Simulation summary

GaInLa2Zn2 (P3m1); r2SCAN; reflectivity at 450 nm 62 %; reflectivity at 550 nm 54 %; reflectivity at 633 nm 55 %; reflectivity at 650 nm 56 %
Au7YZn5 (Imm2); r2SCAN; reflectivity at 450 nm 65 %; reflectivity at 550 nm 71 %; reflectivity at 633 nm 73 %; reflectivity at 650 nm 74 %